formula; symmetry; system; theory; result
monoclinic Mn2VO3(PO4); #8; 300 K; r2SCAN+U; "lattice thermal conductivity along the a axis 2.2 W m⁻¹ K⁻¹; κ_L along b 2.6 W m⁻¹ K⁻¹; c-axis lattice thermal conductivity 3.0 W m⁻¹ K⁻¹"
monoclinic Pd2Pt3Cu4; #12; -; r²SCAN; "unscreened Drude ħω_p 4.16 eV; minimum unscreened plasma energy over polarizations 3.66 eV; localised surface plasmon Q factor (−ε_1/ε_2) for 633 nm light 0.59; solar absorptance of an opaque sample 30 %; visible light transmittance of a 10 nm film 22 %; spectral width of the indefinite-permittivity range 0.00 eV"
Ba2AgO6I; R-3; Te substituting for I, 1 in 4; r2SCAN+D3(BJ); substitutional energy -1.89 eV
rhombohedral TcH6F12; #148; -; r2SCAN+rVV10; magnetic moment on the technetium atom 0.52 μB